Simulation summary

With optB86b-vdW, we obtain for InGaN2 (I-42d) a unit cell volume of 216.1 Å³, a number of formula units Z of 4 and a volume per atom of 13.51 Å³.
Calculations on AgZnInSe3 (C222_1) with DFT-r2SCAN yield a unit cell volume (24 atoms) of 627.6 Å³.
With DFT-r2SCAN, we obtain for Y4Mg3Pt2 (P2/m) a unit cell volume (9 atoms) of 228.0 Å³ and a volume per atom of 25.33 Å³.
Calculations on PbZn4SeTe4 (R3m) with DFT (LDA) yield a unit cell volume (hexagonal axes, 30 atoms) of 850.5 Å³.
Calculations on PbO2 (I41/amd) with DFT (LDA) yield a unit cell volume (12 atoms) of 196.4 Å³ and a volume per atom of 16.36 Å³.
With SOGGA11, we obtain for CsCl-type ThBi a unit cell volume of 57.37 Å³ and a number of atoms in the cell of 2.
With r2SCAN+D4, we obtain for MoO3-II (P2_1/m) a unit cell volume of 100.5 Å³, a number of formula units Z of 2 and a volume per atom of 12.56 Å³.
Calculations on CuScCl4 (I-4) with PET-OMat-S (machine-learned potential) yield a unit cell volume (Z = 2) of 356.0 Å³.
Calculations on Gd2AlSiI2 (P3m1) with r2SCAN+rVV10 yield a unit cell volume of 172.4 Å³, a number of atoms in the cell of 6 and a volume per atom of 28.73 Å³.
Calculations on BiO2 (C2/c) with BEEF-vdW yield a unit cell volume of 364.3 Å³, a number of atoms in the cell of 24 and a volume per atom of 15.18 Å³.
Calculations on cubic perovskite EuTiO3 with LAK yield a unit cell volume of 60.70 Å³ and a number of atoms in the cell of 5.
With DFT-r2SCAN, we obtain for Y2C (P-3m1) a unit cell volume of 70.00 Å³ and a number of atoms in the cell of 3.